{"compound": "Ta6W2Ir", "space_group": "R-3, No. 148", "method": "r²SCAN", "unit cell volume (hexagonal axes, 27 atoms) [Å³]": 456.8}
{"compound": "Y4Te5Se3", "space_group": "Fmm2", "method": "HSE", "unit cell volume [Å³]": 1270, "number of atoms in the cell": 48}
{"compound": "ZnYGaSe2Te2", "space_group": "C2", "method": "PET-OMat-S (machine-learned potential)", "unit cell volume (14 atoms) [Å³]": 420.3}
{"compound": "scheelite-type CaMoO4", "space_group": "I41/a, No. 88", "method": "r²SCAN", "unit cell volume [Å³]": 310.9, "number of formula units Z": 4}
{"compound": "Hf2TiCrN4", "space_group": "Cmmm, No. 65", "method": "r²SCAN", "remark": "doubtful", "unit cell volume [Å³]": 169.4, "number of atoms in the cell": 16, "volume per atom [Å³]": 10.59}
{"compound": "CuAu-I ordered InGaAs2", "space_group": "P-4m2, No. 115", "method": "PBE+D3(BJ)", "unit cell volume [Å³]": 103.4, "number of formula units Z": 1}
{"compound": "CaIn2Cl4", "space_group": "Pbam, No. 55", "method": "r²SCAN", "unit cell volume [Å³]": 432.9, "number of formula units Z": 2}
{"compound": "Sn2O", "space_group": "P-3m1", "method": "GGA-PBEsol", "unit cell volume (3 atoms) [Å³]": 56.55, "volume per atom [Å³]": 18.85}